Computed values

Task: estimate the DFT-r2SCAN result for V4Fe3Si [Fmm2].
Answer: volume of the conventional unit cell 793.6 Å³ and number of formula units Z 8

Task: estimate the PET-OMAD-S (machine-learned potential) result for CsCdBiBr6 [#149].
Answer: unit cell volume 364.4 Å³ and number of formula units Z 1

Q: What does r2SCAN+rVV10 give for C4H12O3P2 [C2/c]?
A: The unit cell volume (Z = 4) is 756.0 Å³.

Q: What does DFT (LDA) give for Ag2O [#225]?
A: The unit cell volume is 174.6 Å³, the number of formula units Z is 4 and the volume per atom is 14.55 Å³.

Q: What does DFT-r2SCAN give for LaAlH2 [Cmcm]?
A: The volume of the conventional unit cell is 233.4 Å³ and the number of atoms in the cell is 16.

Task: estimate the DFT-PBEsol result for ZrAl2Sn [#25].
Answer: volume of the conventional unit cell 78.62 Å³, number of formula units Z 1 and volume per atom 19.66 Å³

Task: estimate the DFT-r2SCAN result for Y3Ru2Ni [#123].
Answer: unit-cell volume (Z = 1) 116.4 Å³

Task: estimate the MS-B86bl result for CoGaSn [#216].
Answer: unit-cell volume 203.0 Å³ and number of formula units Z 4

Q: What does DFT-r2SCAN give for Sc2In3Ga3 [#47]?
A: The unit cell volume is 159.0 Å³ and the number of atoms in the cell is 8.

Task: estimate the r2SCAN+rVV10 result for La3BiAs [Pnma].
Answer: unit cell volume (20 atoms) 645.6 Å³

Q: What does DFT-PBEsol give for InGaPSb [#17]?
A: The volume of the unit cell is 214.7 Å³ and the number of formula units Z is 2.

Task: estimate the DFT-r2SCAN result for ZrPt2Ni [#123].
Answer: unit cell volume 60.91 Å³, number of formula units Z 1 and volume per atom 15.23 Å³